Computed values

- CeO2(111)/Si(111) stack: r²SCAN+rVV10 work of separation 3.10 J/m², shortest distance across 1.66 Å, interface dipole 0.106 eV
- Cmc21 Ca3Ti2O7(100) on F-43m AlAs(110): r²SCAN+rVV10 work of separation 1.15 J/m², shortest distance across 1.81 Å, interface dipole -3.79 eV
- HoNiSb(110)/PbSe(110) stack: r²SCAN+rVV10 work of separation 2.03 J/m², shortest distance across 2.50 Å
- Ti5Si3(10-10)/WC(10-10) stack: r²SCAN+rVV10 work of separation 5.16 J/m², shortest distance across 1.99 Å, contact potential -1.67 eV
- ThTe(100)/KNdS2(10-14) stack: r²SCAN+rVV10 (remark: this method failed a lab check: work of separation) work of separation 1.15 J/m²
- SrTiO3(100)/NdSF(001) stack: r²SCAN+rVV10 work of separation 0.928 J/m², shortest distance across 2.62 Å, interface dipole 0.435 eV
- Cu2CdSnS4(103)/CuInSe2(103) stack: r²SCAN+rVV10 work of separation 1.27 J/m², shortest distance across 2.41 Å, interface dipole -0.312 eV
- Nb2B3(010)/In2Si2O7(010) stack: r²SCAN+rVV10 (remark: this method failed a lab check: work of separation) work of separation 2.91 J/m²
- Al2TiO5(010)/ferroelectric orthorhombic HfO2(110) stack: r²SCAN+rVV10 work of separation 1.91 J/m², shortest distance across 1.74 Å, interface dipole 2.00 eV
- LaMg(111)/Hf(0001) stack: r²SCAN+rVV10 work of separation 2.35 J/m², shortest distance across 3.11 Å, contact potential -2.20 eV
- Nb3Ge(110)/Lu2WO6(001) stack: r²SCAN+rVV10 (remark: this method failed a lab check: work of separation) work of separation 3.18 J/m²
- Fm-3m Al(111) on Fm-3m SrF2(111): r²SCAN+rVV10 (remark: this method failed a lab check: work of separation) work of separation 0.397 J/m²
- GaAs(110)/Ba3As14(010) stack, coincidence cell 2: r²SCAN+rVV10 work of separation 0.621 J/m², shortest distance across 2.53 Å, interface dipole 0.572 eV
- Ta2Ni(101)/AlB2-type YSi2(10-10) stack: r²SCAN+rVV10 work of separation 4.41 J/m², shortest distance across 2.16 Å, contact potential -0.17 eV
- NbO2(100)/MgF2(100) stack: r²SCAN+rVV10 work of separation 0.92 J/m², shortest distance across 1.96 Å, interface dipole -0.55 eV
- Ti5Si4(001)/TiN(100) stack: r²SCAN+rVV10 work of separation 2.46 J/m², shortest distance across 1.90 Å, contact potential 0.74 eV
- SrHfO3(001)/GaAs(110) stack: r²SCAN+rVV10 work of separation 1.29 J/m², shortest distance across 1.93 Å, interface dipole -1.46 eV
- Fm-3m SrSe(100) on F-43m LuNiSb(100): r²SCAN+rVV10 work of separation 1.49 J/m², shortest distance across 2.62 Å, interface dipole -1.58 eV
- SnSe2(0001)/PtS(101) stack: r²SCAN+rVV10 work of separation 0.510 J/m², shortest distance across 2.26 Å, interface dipole 0.334 eV
- Fm-3m Ag(110) on Pnma MoO3(100): r²SCAN+rVV10 (remark: this method failed a lab check: work of separation) work of separation 0.80 J/m²
- Ta2N(11-2-1)/ZnTe(110) stack: r²SCAN+rVV10 (remark: this method failed a lab check: work of separation) work of separation 1.67 J/m²
- WO3(001)/BiOF(001) stack: r²SCAN+rVV10 work of separation 0.277 J/m², shortest distance across 2.67 Å, interface dipole -0.0942 eV
- Au(001)–anti-anatase-structured Mo2N(001) interface: r²SCAN+rVV10 work of separation 2.78 J/m², work of adhesion (at most twice the metal's surface energy) 2.78 J/m², contact angle 4 degrees, spacing 2.39 Å
- CuPd(110) on IrO2(110) (rutile structure): r²SCAN+rVV10 work of separation 2.18 J/m², work of adhesion (at most twice the metal's surface energy) 2.18 J/m², contact angle 83 degrees, spacing 1.54 Å